Within DFT (r2SCAN), CsCl-type CoTi is found to have a vibrational entropy (50 K) of 2.0 J/(mol K), a vibrational entropy (100 K) of 12.6 J/(mol K), a vibrational entropy (200 K) of 36.4 J/(mol K), a vibrational entropy (298 K) of 53.8 J/(mol K), a vibrational entropy (600 K) of 87.0 J/(mol K) and a vibrational entropy (1000 K) of 112.2 J/(mol K).

Within r²SCAN+U, CuNiO7P2 [C2, #5] is found to have a vibrational entropy (100 K) of 50 J/(mol K), a vibrational entropy (200 K) of 123 J/(mol K), a vibrational entropy (298 K) of 188 J/(mol K), a vibrational entropy (600 K) of 336 J/(mol K) and a vibrational entropy (1000 K) of 463 J/(mol K).

Within DFT (r2SCAN), BiKO8W2 [C2/c, #15] is found to have a vibrational entropy (50 K) of 31 J/(mol K), a vibrational entropy (100 K) of 91 J/(mol K), a vibrational entropy (200 K) of 198 J/(mol K), a vibrational entropy (298 K) of 282 J/(mol K), a vibrational entropy (600 K) of 462 J/(mol K) and a vibrational entropy (1000 K) of 607 J/(mol K).

InO3Tb [P63cm, #185] was studied in DFT (r2SCAN), where its vibrational entropy (50 K) equals 8.0 J/(mol K), its vibrational entropy (100 K) equals 29.0 J/(mol K), its vibrational entropy (200 K) equals 73.0 J/(mol K), its vibrational entropy (298 K) equals 109.5 J/(mol K), its vibrational entropy (600 K) equals 186.5 J/(mol K) and its vibrational entropy (1000 K) equals 248.0 J/(mol K).

Within r²SCAN+U, NaFe(SO4)2 [C2/m] is found to have a vibrational entropy (50 K) of 18 J/(mol K), a vibrational entropy (100 K) of 62 J/(mol K), a vibrational entropy (200 K) of 148 J/(mol K), a vibrational entropy (298 K) of 218 J/(mol K), a vibrational entropy (600 K) of 378 J/(mol K) and a vibrational entropy (1000 K) of 516 J/(mol K).

Mn3O8Sn [P63mc, #186] was studied in r²SCAN+U, where its vibrational entropy (50 K) equals 6 J/(mol K), its vibrational entropy (100 K) equals 29 J/(mol K), its vibrational entropy (200 K) equals 97 J/(mol K), its vibrational entropy (298 K) equals 169 J/(mol K), its vibrational entropy (600 K) equals 340 J/(mol K) and its vibrational entropy (1000 K) equals 484 J/(mol K).

O4PbRa2 [I4/mmm, #139] was studied in DFT (r2SCAN), where its vibrational entropy (50 K) equals 32.9 J/(mol K), its vibrational entropy (100 K) equals 85.4 J/(mol K), its vibrational entropy (200 K) equals 168.7 J/(mol K), its vibrational entropy (298 K) equals 227.5 J/(mol K), its vibrational entropy (600 K) equals 342.3 J/(mol K) and its vibrational entropy (1000 K) equals 429.1 J/(mol K).

Cd4MgO5 [I-4, #82] was studied in DFT (r2SCAN), where its vibrational entropy (50 K) equals 37 J/(mol K), its vibrational entropy (100 K) equals 92 J/(mol K), its vibrational entropy (200 K) equals 187 J/(mol K), its vibrational entropy (298 K) equals 262 J/(mol K), its vibrational entropy (600 K) equals 419 J/(mol K) and its vibrational entropy (1000 K) equals 542 J/(mol K).

CoZrSbO6 [P42nm] was studied in r²SCAN+U, where its vibrational entropy (50 K) equals 7.2 J/(mol K), its vibrational entropy (100 K) equals 34.2 J/(mol K), its vibrational entropy (200 K) equals 100.8 J/(mol K), its vibrational entropy (298 K) equals 161.1 J/(mol K), its vibrational entropy (600 K) equals 294.3 J/(mol K) and its vibrational entropy (1000 K) equals 403.2 J/(mol K).

Within r²SCAN+rVV10, AgHg2AlTe4 [I-42m] is found to have a vibrational entropy (50 K) of 96.8 J/(mol K), a vibrational entropy (100 K) of 188.8 J/(mol K), a vibrational entropy (200 K) of 308.0 J/(mol K), a vibrational entropy (298 K) of 383.2 J/(mol K), a vibrational entropy (600 K) of 520.0 J/(mol K) and a vibrational entropy (1000 K) of 621.6 J/(mol K).

normal spinel Mg2TiO4 [Fd-3m] was studied in DFT (r2SCAN), where its vibrational entropy (50 K) equals 2.1 J/(mol K), its vibrational entropy (100 K) equals 13.3 J/(mol K), its vibrational entropy (200 K) equals 56.7 J/(mol K), its vibrational entropy (298 K) equals 100.8 J/(mol K), its vibrational entropy (600 K) equals 202.3 J/(mol K) and its vibrational entropy (1000 K) equals 286.3 J/(mol K). Measurements on it find a standard entropy of 115 J/(mol K) (298 K).

Mo3S4 [P-1, #2] was studied in DFT (r2SCAN), where its vibrational entropy (50 K) equals 7.0 J/(mol K), its vibrational entropy (100 K) equals 35.7 J/(mol K), its vibrational entropy (200 K) equals 105.0 J/(mol K), its vibrational entropy (298 K) equals 161.0 J/(mol K), its vibrational entropy (600 K) equals 273.7 J/(mol K) and its vibrational entropy (1000 K) equals 361.2 J/(mol K).

O3ScY [P63cm, #185] was studied in DFT (r2SCAN), where its vibrational entropy (50 K) equals 3.5 J/(mol K), its vibrational entropy (100 K) equals 17.5 J/(mol K), its vibrational entropy (200 K) equals 55.5 J/(mol K), its vibrational entropy (298 K) equals 90.5 J/(mol K), its vibrational entropy (600 K) equals 166.5 J/(mol K) and its vibrational entropy (1000 K) equals 227.5 J/(mol K).

ZnCN2 [I-42d] was studied in DFT (r2SCAN), where its vibrational entropy (50 K) equals 6.4 J/(mol K), its vibrational entropy (100 K) equals 21.2 J/(mol K), its vibrational entropy (200 K) equals 50.4 J/(mol K), its vibrational entropy (298 K) equals 74.0 J/(mol K), its vibrational entropy (600 K) equals 126.4 J/(mol K) and its vibrational entropy (1000 K) equals 170.8 J/(mol K).

Within DFT (r2SCAN), Nb3SiC [Cmcm] is found to have a vibrational entropy (50 K) of 4.5 J/(mol K), a vibrational entropy (100 K) of 24.5 J/(mol K), a vibrational entropy (200 K) of 70.5 J/(mol K), a vibrational entropy (298 K) of 108.5 J/(mol K), a vibrational entropy (600 K) of 186.5 J/(mol K) and a vibrational entropy (1000 K) of 248.0 J/(mol K).

Within r²SCAN+rVV10, Ba3S5V [Pnma, #62] is found to have a vibrational entropy (50 K) of 45.0 J/(mol K), a vibrational entropy (100 K) of 125.1 J/(mol K), a vibrational entropy (200 K) of 243.9 J/(mol K), a vibrational entropy (298 K) of 324.0 J/(mol K), a vibrational entropy (600 K) of 474.3 J/(mol K) and a vibrational entropy (1000 K) of 587.7 J/(mol K).